{"compound": "SrIrIn3", "space_group": "Pnma", "system": "193Ir Mössbauer spectrum", "method": "r2SCAN", "Ir isomer shift relative to Ir metal [mm/s]": -0.32}
{"compound": "Ti2IrPt", "space_group": "Cmmm", "system": "193Ir Mössbauer spectrum", "method": "r2SCAN", "Ir isomer shift relative to Ir metal [mm/s]": 1.19}
{"compound": "cubic ScTiRhIr", "space_group": "No. 216", "system": "Ir-193 Mossbauer data", "method": "r2SCAN", "Ir isomer shift relative to Ir metal [mm/s]": 1.77, "Ir quadrupole splitting [mm/s]": 0.00}
{"compound": "monoclinic Ni3Ir", "space_group": "No. 12", "system": "Ir-193 Mossbauer data", "method": "r2SCAN", "Ir isomer shift relative to Ir metal [mm/s]": 1.04}
{"compound": "tetragonal CrNi6Ir", "space_group": "No. 139", "system": "Ir-193 Mossbauer data", "method": "r2SCAN", "Ir isomer shift relative to Ir metal [mm/s]": 1.29}
{"compound": "SrIrPd2Ga4", "space_group": "R-3m", "system": "193Ir Mössbauer spectrum", "method": "r2SCAN", "Ir isomer shift relative to Ir metal [mm/s]": -0.61}
{"compound": "tetragonal Ir4Zn5", "space_group": "No. 139", "system": "Ir-193 Mossbauer data", "method": "r2SCAN", "Ir isomer shift relative to Ir metal [mm/s]": -0.68}
{"compound": "orthorhombic Y5Ir2In4", "space_group": "No. 55", "system": "Ir-193 Mossbauer data", "method": "r2SCAN", "Ir isomer shift relative to Ir metal [mm/s]": 1.63}
{"compound": "tetragonal YRhIrGe2", "space_group": "No. 119", "system": "Ir-193 Mossbauer data", "method": "r2SCAN", "Ir isomer shift relative to Ir metal [mm/s]": -0.54}
{"compound": "orthorhombic Zr2Ir2Zn", "space_group": "No. 71", "system": "Ir-193 Mossbauer data", "method": "r2SCAN", "Ir isomer shift relative to Ir metal [mm/s]": 1.49}
{"compound": "tetragonal Ba2Ir2GeSi", "space_group": "No. 99", "system": "Ir-193 Mossbauer data", "method": "r2SCAN+rVV10", "Ir isomer shift relative to Ir metal [mm/s]": -0.21}
{"compound": "orthorhombic Y3Ir2PdIn2Sn", "space_group": "No. 38", "system": "Ir-193 Mossbauer data", "method": "r2SCAN", "Ir isomer shift relative to Ir metal [mm/s]": 1.07}
{"compound": "orthorhombic NiRh4Ir", "space_group": "No. 36", "system": "Ir-193 Mossbauer data", "method": "r2SCAN", "Ir isomer shift relative to Ir metal [mm/s]": 0.73}
{"compound": "hexagonal IrZn", "space_group": "No. 187", "system": "Ir-193 Mossbauer data", "method": "r2SCAN", "Ir isomer shift relative to Ir metal [mm/s]": -0.42}
{"compound": "tetragonal Ti2IrAu", "space_group": "No. 123", "system": "Ir-193 Mossbauer data", "method": "r2SCAN", "Ir isomer shift relative to Ir metal [mm/s]": 1.41}
{"compound": "Ba2IrPtZn6", "space_group": "Fm-3m", "system": "193Ir Mössbauer spectrum", "method": "r2SCAN", "Ir isomer shift relative to Ir metal [mm/s]": 0.48, "Ir quadrupole splitting [mm/s]": 0.00}
{"compound": "rhombohedral IrSe2F", "space_group": "No. 160", "system": "Ir-193 Mossbauer data", "method": "r2SCAN+rVV10", "Ir isomer shift relative to Ir metal [mm/s]": -0.29}
{"compound": "IrPtP", "space_group": "P21/c", "system": "193Ir Mössbauer spectrum", "method": "r2SCAN", "Ir isomer shift relative to Ir metal [mm/s]": -0.16}
{"compound": "cubic ZrIr2Zn", "space_group": "No. 225", "system": "Ir-193 Mossbauer data", "method": "r2SCAN", "Ir isomer shift relative to Ir metal [mm/s]": -0.11, "Ir quadrupole splitting [mm/s]": 0.00}
{"compound": "tetragonal BaIr2Ge2", "space_group": "No. 139", "system": "Ir-193 Mossbauer data", "method": "r2SCAN", "Ir isomer shift relative to Ir metal [mm/s]": -0.60}
{"compound": "FeNiIrZn", "space_group": "I-4m2", "system": "193Ir Mössbauer spectrum", "method": "r2SCAN", "Ir isomer shift relative to Ir metal [mm/s]": 0.21}
{"compound": "monoclinic Y3Ir2Ge4", "space_group": "No. 12", "system": "Ir-193 Mossbauer data", "method": "r2SCAN", "Ir isomer shift relative to Ir metal [mm/s]": -0.30}
{"compound": "Mg2NiIr", "space_group": "Fm-3m", "system": "193Ir Mössbauer spectrum", "method": "r2SCAN", "Ir isomer shift relative to Ir metal [mm/s]": 0.27, "Ir quadrupole splitting [mm/s]": 0.00}
{"compound": "hexagonal Y3IrAl3Sn2", "space_group": "No. 189", "system": "Ir-193 Mossbauer data", "method": "r2SCAN", "Ir isomer shift relative to Ir metal [mm/s]": 0.76}
{"compound": "tetragonal Ti2Ni2RhIrAl2", "space_group": "No. 115", "system": "Ir-193 Mossbauer data", "method": "r2SCAN", "Ir isomer shift relative to Ir metal [mm/s]": 1.41}
{"compound": "orthorhombic IrSi2", "space_group": "No. 64", "system": "Ir-193 Mossbauer data", "method": "r2SCAN", "Ir isomer shift relative to Ir metal [mm/s]": 0.80}
{"compound": "Sr8IrAg2", "space_group": "C2/m", "system": "193Ir Mössbauer spectrum", "method": "r2SCAN+rVV10", "Ir isomer shift relative to Ir metal [mm/s]": 3.14}
{"compound": "orthorhombic CrNi2Ir", "space_group": "No. 25", "system": "Ir-193 Mossbauer data", "method": "r2SCAN", "Ir isomer shift relative to Ir metal [mm/s]": 1.27}
{"compound": "orthorhombic CuGeIrS4", "space_group": "No. 74", "system": "Ir-193 Mossbauer data", "method": "r2SCAN", "Ir isomer shift relative to Ir metal [mm/s]": -0.67}